At the GGA-PBEsol level, Sr2CoVO6 in P4/mmm shows a unit cell volume of 109.2 Å³ and a number of atoms in the cell of 10.
According to optB88-vdW, MoSSe in P63mc has a conventional cell volume (6 atoms) of 118.7 Å³.
At the r²SCAN level, Nb in Im-3m shows a conventional cell volume (2 atoms) of 36.02 Å³ and a volume per atom of 18.01 Å³.
According to r²SCAN, YNi<sub>3</sub>Sn<sub>2</sub> in P-62m has a conventional cell volume (18 atoms) of 310.7 Å³.
According to r²SCAN, InGa<sub>2</sub>Ge<sub>2</sub> in I4/mmm has a unit cell volume of 213.6 Å³, a number of formula units Z of 2 and a volume per atom of 21.36 Å³.
At the r²SCAN level, zinc-blende MgTe shows a volume of the unit cell of 269.6 Å³, a number of atoms in the cell of 8 and a volume per atom of 33.71 Å³.
According to r2SCAN+rVV10, InClF2 in Imma has a volume of the unit cell of 268.8 Å³ and a number of formula units Z of 4.
At the r²SCAN level, PbHg<sub>2</sub>ZnTe<sub>4</sub> in Pmm2 shows a cell volume V of 289.8 Å³ and a number of atoms in the cell of 8.
At the optB88-vdW level, CdHfF<sub>6</sub> in Fm-3m shows a cell volume (32 atoms) of 606.8 Å³.
At the GGA-PBE level, Na<sub>3</sub>PtAu<sub>2</sub>In<sub>3</sub> in P-62m shows a unit cell volume of 205.8 Å³, a number of formula units Z of 1 and a volume per atom of 22.87 Å³.
According to PET-MAD-S 1.6 (machine-learned potential), Ba2Cd in C2/m has a volume of the unit cell of 278.7 Å³ and a number of formula units Z of 2.
According to GGA-PBEsol, A15 Mo3Pt in Pm-3n has a cell volume of 121.4 Å³ and a number of formula units Z of 2.